DFT results

At the r2SCAN+rVV10 level, Ba2Ca2As2O [I4/mmm] shows a valence-band hole effective mass within the ab plane of 0.24 m₀ and a hole effective mass along the c axis of 1.9 m₀.

At the r2SCAN level, AgMgAlF6 [P-31c] shows a valence-band hole effective mass within the ab plane of 8.1 m₀ and a hole effective mass along the c axis of 4.2 m₀.